Calculated properties

crystal & symmetry & system & method & computed energy gap [eV] \\
\hline
ordered Ta$_{0.5}$Nb$_{0.5}$Pd$_3$ & P$\bar{6}$m2 & +1% biaxial strain in the (11-20) plane & HSEsol+SOC & 0.0 \\
CrRh$_2$Pt & I$\bar{4}$m2 & - & DFT (r2SCAN) & 0.0 \\
KTl2La3Se6 & P-3m1 & - & hybrid DFT (HSE06) & 2.4 \\
LiGdNiPb & F-43m & - & hybrid DFT (HSE06) & 0.4 \\